Simulation summary

PBEsol predicts that AgAuSn8 (space group C222) (+2% biaxial strain in the (100) plane) has a wavenumber of the lowest-lying optical phonon at the Brillouin zone centre (negative if imaginary) of 26.68 cm^-1.
r2SCAN gives ZrFe5B2 (space group Immm) an atomic volume of 11.2 Å³/atom.
PBEsol predicts that MgLaNS (space group R3m) has a wavenumber of the lowest-lying optical phonon at the Brillouin zone centre (negative if imaginary) of 115.4 cm^-1, a direction-averaged optical dielectric constant of 7.350, a long-wavelength index of refraction (isotropic average) of 2.711 and a birefringence (ne − no) of -0.164.
r2SCAN gives ZrMnSb2 (space group C2/m) a largest local spin moment inside an integration sphere of 3.84 μB.
r²SCAN+SOC gives electrons in Cs2MgH4 (space group I4/mmm) a peak relaxation-time-normalized power factor at 300 K of 16 ×10¹⁰ W/(m K² s), a peak relaxation-time-normalized power factor at 600 K of 50 ×10¹⁰ W/(m K² s) and a peak relaxation-time-normalized power factor at 900 K of 81 ×10¹⁰ W/(m K² s).
r²SCAN+rVV10 gives amorphous Zr20.5Nb11O68.5 (remark: a learned potential made the glass) a density of 5.040 g/cm^3, a Young modulus of 114 GPa, an average cation CN of 6.17, an avg. bond length of 2.075 Å and a formation energy of -3.34 eV per atom.
r²SCAN+rVV10 predicts that the Ni(111)/SrO(001) (rock salt structure) interface has an interface spacing of 2.49 Å.
r2SCAN predicts that CaAl4Si2O11 (space group Cc) has a me* of 0.45 m_e.
r2SCAN predicts that the Ti4C3N(01-18) surface (space group R-3m) has a surface energy γ of 1.66 J/m2.
r2SCAN gives the Nd3MnAlS7(10-10) surface (space group P6_3) (outermost layer a half-occupied layer of Mn, subsurface 2 S) an outward displacement of the outermost Mn atoms relative to the slab centre of -0.40 Å.
r²SCAN+U gives Sr2HfMoO6 (space group P2_1/c) an E_form of -3.18 eV per atom.
r2SCAN predicts that Ba2LaOsO6 (space group C2/m) has an Os-site μ_spin magnitude (incl. SOC) of 1.32 μB.
PET-OMAD-S (machine-learned potential) gives Sc2Nb3C4 (space group C2/m) an atomic volume of 12.7 Å³/atom.
r²SCAN+U predicts that CeNbO4 (space group I41/a) has a n(O 2p) per atom summed over filled states of 4.8 and a VBM-referenced center of mass of the occupied O 2p partial DOS of -4.78 eV.
r²SCAN+U gives Fe9Ti3O16 (space group Pnnm) a net magnetization of 0.07 Bohr magnetons per atom.
r²SCAN+rVV10 predicts that AlOCl on PtO2 has an adhesion energy of 13.2 meV/Å², an interlayer separation of 2.95 Å and an interfacial dipole step ΔV of -0.0692 eV.